Computed values

Task: estimate the r2SCAN+rVV10 result for Fd-3m LuIr2(111) on P63/mmc Sc2O2S(0001) (remark: this method failed a lab check: work of separation).
Answer: work of separation 1.82 J m-2

Task: estimate the r2SCAN with HSE06 band edges result for the point defect V_{O} in Bi1 O3 Zn1 (No. 146) (site 9b at 0.01 0.31 0.88) (remark: further charges may be stable).
Answer: (+2/0) level relative to the valence band maximum 0.76 eV, (+2/0) level's depth below the conduction band minimum 0.71 eV, (0/-2) level relative to the valence band maximum 1.10 eV and (0/-2) level's depth below the conduction band minimum 0.37 eV

Q: What does DFT-r2SCAN give for La1 Pt1 Zn2 (No. 63)?
A: The volume per atom is 20.1 Å^3/atom.

Task: estimate the r2SCAN+rVV10 result for 2H-NbSe2 (P63/mmc).
Answer: heat of formation -1.01 eV atom⁻¹

Task: estimate the r2SCAN+rVV10 result for Ag1 Cd1 In1 Se3 (No. 8) (at 300 K).
Answer: median free path ℓ of the phonons that carry heat 5.9 nm, median group velocity of heat-carrying phonons 1.4 km/s and median relaxation time τ of the heat carriers 5.3 ps

Task: estimate the DFT-r2SCAN result for Au1 Ba5 Rh2 (No. 140).
Answer: heat of formation -0.35 eV atom⁻¹

Q: What does DFT-PBEsol give for the point defect Pt_{Ag} (12-fold site) in Ag2 Al5 Cu3 (No. 8) (16.7% Pt)?
A: The mean density of states in a window of roughly ±0.4 eV centred on EF is 0.212 states/eV per atom.

Task: estimate the DFT-r2SCAN result for As3 Ir4 La2 Zn1 (No. 115).
Answer: DOS at EF with SOC 0.44 per eV per atom

Q: What does DFT (LDA) give for Li1 Lu1 Ni1 Si1 (No. 216)?
A: The bulk modulus K is 123 GPa.

Q: What does DFT-HSE06 give for mobile electrons in K1 S2 Tm1 (No. 166)?
A: The Seebeck coefficient at 900 K and a carrier concentration of 1e+18 cm⁻³ is -678 uV/K, the Seebeck coefficient at 900 K and a carrier concentration of 1e+19 cm⁻³ is -480 uV/K, the Seebeck coefficient at 900 K and a carrier concentration of 1e+20 cm⁻³ is -285 uV/K and the Seebeck coefficient at 900 K and a carrier concentration of 1e+21 cm⁻³ is -117 uV/K.

Q: What does DFT-HSE06 give for C18H20N4O8 (No. 2)?
A: The calculated Eg (direct) is 3.05 eV and the calculated band gap including spin-orbit coupling is 3.01 eV.

Task: estimate the HSE06 + spin-orbit coupling result for copper tungsten selenide (Cu2WSe4) (No. 121).
Answer: undoped electrical conductivity over relaxation time at 900 K 9.4e-05 ×10¹⁸ per Ω m s

Q: What does r2SCAN+U with independent particles and r2SCAN+U's gap, at long wavelengths give for V2SiO4 (Fd-3m) (gap: own, wavelength: 589, thickness: 500)?
A: The index of refraction n(λ → ∞) at the independent-particle level is 2.12 and the IPA birefringence Δn(0) in the static limit is 0.012.

Q: What does DFT-r2SCAN give for Al1 W5 (No. 65)?
A: The first-neighbor distance r(W–W) is 2.63 Å and the W–Al nearest-neighbor distance is 2.74 Å.

Task: estimate the DFT-r2SCAN result for ZrInGa2 (P4/mmm).
Answer: volume-normalized absorption cross section of a small nanosphere in water (400–700 nm) 14 μm²/μm³ and volume-normalized absorption cross section of a small nanosphere in water (700–1350 nm) 4.2 μm²/μm³

Q: What does r2SCAN + spin-orbit coupling give for Ag1 La1 O1 Te1 (No. 129)?
A: The undoped thermopower at 900 K with ∇T along a is 587 uV/K and the intrinsic Scc(900 K) is -726 uV/K.

Task: estimate the DFT-r2SCAN result for Na2LiP3O9·4H2O (No. 2).
Answer: avg. Bader charge (Na) 0.90 e, avg. Bader charge (Li) 0.91 e, avg. Bader charge (H) 0.62 e, avg. Bader charge (P) 3.85 e and avg. Bader charge (O) -1.48 e

Q: What does DFT-r2SCAN give for melt-quenched amorphous 75.6ZnO–20.7MgO–3.6In2O3 (mol%) (remark: a learned potential made the glass)?
A: The DC dielectric constant is 11.803.

Task: estimate the DFT-PBEsol result for Ga substituting for Ti in Ba2SnTiO6 (Fm-3m) (1 in 4).
Answer: calculated largest energy gap near the Fermi level 2.591 eV and calculated highest occupied to lowest unoccupied eigenvalue gap 0.000 eV

Task: estimate the DFT-PBEsol result for MgNb2Ti (P4/mmm).
Answer: heat of formation 0.15 eV atom⁻¹

Q: What does DFT-r2SCAN give for NdNi2As2 (P4/nmm)?
A: The interband imaginary permittivity ε″ at 0.5 eV is 58, the interband imaginary permittivity ε″ at 0.75 eV is 50, the interband imaginary permittivity ε″ at 1 eV is 32, the interband imaginary permittivity ε″ at 1.25 eV is 21, the interband imaginary permittivity ε″ at 1.5 eV is 16 and the interband imaginary permittivity ε″ at 2 eV is 17.

Q: What does DFT-HSE06 give for interfacial Ni occupying the Ti site in the C54-TiSi2(311)/Si(111) contact (1.3×10¹⁴ per cm²) (remark: another sort of site lies lower; an idealized interface; the same calculation in r2SCAN failed its lab check)?
A: The n-type Schottky barrier ΦBn is 0.45 eV and the hole barrier height is 0.70 eV.

Task: estimate the r2SCAN+rVV10 result for Mo2 Se4 Te2 Zr1 (No. 8) (+3% biaxial strain in the (010) plane).
Answer: maximum distance from Se to its first-shell neighbors 2.736 Å and strain perpendicular to the (010) plane -1.209 %

Task: estimate the DFT-r2SCAN result for Nb3 Sb2 V3 (No. 155).
Answer: bulk modulus K 180 GPa